Calculated properties

compound  symmetry  method  remark  reaction energy for release of solid Cd [eV per Cd atom]
orthorhombic Cd$_{3}$Te$_{4}$Tl$_{2}$  #72  r2SCAN+rVV10  the crystal is unstable  -0.31